Compound	Space group	Method	Remark	Net magnetic moment [μB per atom]
TiVCN	P3m1	DFT (PBE)	-	0.16
NbP$_3$O$_{10}$	P1	DFT (r2SCAN)	-	0.00
RbAlO$_2$ (rubidium aluminate)	I-42d	DFT (r2SCAN)	-	0.00
Pa2MnSi5	Amm2	DFT (r2SCAN)	-	0.00
PbMgGe$_2$O$_6$	C2/m	r²SCAN+rVV10	-	0.00
K2VBr4	Pbam	DFT (PBE)	-	0.00
TlBrF$_4$	P2$_1$/c	r²SCAN+rVV10	-	0.00
PbMnO(BO$_3$)	Pnma	DFT (PBEsol)	-	0.00
TlSmO$_2$	R-3m	r²SCAN+rVV10	4f moments left out	0.00
NaAlTe$_2$	Pna2$_1$	DFT (r2SCAN)	-	0.00
Cu$_9$S$_5$	R-3m	r²SCAN+rVV10	-	0.00
Li3MgSn4	Im-3m	DFT (r2SCAN)	-	0.00
OsAs$_2$	I4/mcm	DFT (r2SCAN)	-	0.00
KTl$_2$Au$_3$Te$_3$	R-3c	DFT (r2SCAN)	-	0.00
LiCo$_3$Rh$_4$	P4/mmm	DFT (r2SCAN)	-	1.36
CsAgTe$_2$	I4/mmm	DFT (r2SCAN)	-	0.00